First-principles data

Within r2SCAN meta-GGA, V2W intermetallic (P-3m1) is found to have an average vanadium spin moment with its induced spin polarisation included of 0.22 μ_B.
Within r²SCAN+U, neodymium manganese vanadium oxide (NdMn3V4O12) (R-3) is found to have an average manganese spin moment with its induced spin polarisation included of 4 μ_B.
calcium nickel fluoride (CaNi2F6) (P-31m) was studied in r²SCAN+U, where its average nickel spin moment with its induced spin polarisation included equals 2 μ_B.
technetium tetraiodide (P2/c) was studied in r²SCAN+rVV10, where its average technetium spin moment with its induced spin polarisation included equals 3 μ_B.
manganese chromium vanadium oxide (MnCrV4O12) (P1) was studied in r²SCAN+U, where its average manganese spin moment with its induced spin polarisation included equals 5 μ_B and its average chromium spin moment with its induced spin polarisation included equals 3 μ_B.
NaFeF4 (P21/c) was studied in r²SCAN+U, where its average iron spin moment with its induced spin polarisation included equals 5 μ_B.
yttrium nickel titanium oxide (Y2NiTiO6) (R3) was studied in r²SCAN+U, where its average nickel spin moment with its induced spin polarisation included equals 2 μ_B.
Within r²SCAN+U+rVV10, C6H10BaNiO11 (Cc) is found to have an average nickel spin moment with its induced spin polarisation included of 2 μ_B.
Within r2SCAN meta-GGA, Sr2YCu2MnO7 (Ima2) is found to have an average copper spin moment with its induced spin polarisation included of 0.63 μ_B and an average manganese spin moment with its induced spin polarisation included of 3.98 μ_B.
MoPt6Zn intermetallic (P4/mmm) was studied in r2SCAN meta-GGA, where its average molybdenum spin moment with its induced spin polarisation included equals 0.58 μ_B.
Within r²SCAN+rVV10, Cs2MnSiS4 (Fddd) is found to have an average manganese spin moment with its induced spin polarisation included of 5 μ_B.
terbium manganite (Pnma) was studied in r²SCAN+U, where its average manganese spin moment with its induced spin polarisation included equals 4 μ_B.
Within r²SCAN+U, nickel chromium oxide (NiCr3O6) (R3) is found to have an average nickel spin moment with its induced spin polarisation included of 2 μ_B.
EuAl2As2O7 (R32) was studied in r²SCAN+U, where its average europium spin moment with its induced spin polarisation included equals 6.99 μ_B.
Within r2SCAN meta-GGA, ordered Hf0.5Ti0.5Nb (F-43m) is found to have an average titanium spin moment with its induced spin polarisation included of 2.14 μ_B.
Within r²SCAN+U+rVV10, KMnAsCl6 (P312) is found to have an average manganese spin moment with its induced spin polarisation included of 5 μ_B.
Within r2SCAN meta-GGA, NdMnPO (P4/nmm) is found to have an average manganese spin moment with its induced spin polarisation included of 3.8 μ_B.
Within r²SCAN+rVV10, cesium platinum phosphide (Cs4PtP2) (R-3m) is found to have an average platinum spin moment with its induced spin polarisation included of 2 μ_B.
Within r2SCAN meta-GGA, yttrium manganese gallium carbide (Y2MnGaC) (P4/mmm) is found to have an average manganese spin moment with its induced spin polarisation included of 3.37 μ_B.
Within r²SCAN+U, 1T-Li2NiO2 is found to have an average nickel spin moment with its induced spin polarisation included of 2 μ_B.
Within r²SCAN+rVV10, mercury technetium chloride (Hg2TcCl8) (C2/m) is found to have an average technetium spin moment with its induced spin polarisation included of 3 μ_B.
strontium cobalt tungstate (P-1) was studied in r²SCAN+U, where its average cobalt spin moment with its induced spin polarisation included equals 3 μ_B.
K3LiIrO4 (C2/c) was studied in r2SCAN meta-GGA, where its average iridium spin moment with its induced spin polarisation included equals 3 μ_B.
Within r²SCAN+U, SrCrP2O7 (P2_1/c) (remark: Some of its fitted couplings may be false, so none of these values can be relied on) is found to have an average chromium spin moment with its induced spin polarisation included of 4 μ_B.
Sr-122 (I4/mmm) was studied in r2SCAN meta-GGA, where its average iron spin moment with its induced spin polarisation included equals 3.03 μ_B.
C22H22CuN8O4 (P-1) was studied in r²SCAN+rVV10, where its average copper spin moment with its induced spin polarisation included equals 1 μ_B.
Within r²SCAN+rVV10, cesium sodium ruthenium bromide (CsNaRuBr6) (C2) is found to have an average ruthenium spin moment with its induced spin polarisation included of 2 μ_B.
Within r²SCAN+U, groatite (NaCaMn2(HPO4)2(PO4)) is found to have an average manganese spin moment with its induced spin polarisation included of 5 μ_B.
Within r²SCAN+U+rVV10, rubidium thallium manganese chloride (RbTl2MnCl5) (I4/mcm) is found to have an average manganese spin moment with its induced spin polarisation included of 5 μ_B.
barium titanium phosphide (Ba3TiP3) (Cmce) was studied in r2SCAN meta-GGA, where its average titanium spin moment with its induced spin polarisation included equals 0.77 μ_B.
Within r2SCAN meta-GGA, zinc manganese selenide (Zn2MnSe3) (Cc) is found to have an average manganese spin moment with its induced spin polarisation included of 4.94 μ_B.
Within r2SCAN meta-GGA, Ba2LaPdO6 (Fm-3m) is found to have an average palladium spin moment with its induced spin polarisation included of 1 μ_B.